Simulation summary

Crystal	Symmetry	Theory	Plasma frequency [eV]	√⟨v_F²⟩ [×10⁵ m/s]	Bulk resistivity × electron mean free path [×10⁻¹⁶ Ω m²]	Lowest Drude plasma frequency [eV]	Maximum Drude plasma frequency [eV]	ρλ product along the best axis [×10⁻¹⁶ Ω m²]
Sc-Ru-Ir compound Sc5RuIr4	P4/mmm	r²SCAN	4.38	7.73	20.7	4.00	4.55	18.8
ZrRhCu2	I4/mmm	r²SCAN	4.71	6.02	15.2	3.80	5.11	13.1
Sc-Ni-In compound Sc3Ni3In	Cmcm	r²SCAN	3.16	3.25	17.4	2.09	4.32	9.65
PdCuAu	Cmcm	r²SCAN	6.49	8.94	10.6	6.11	6.90	8.67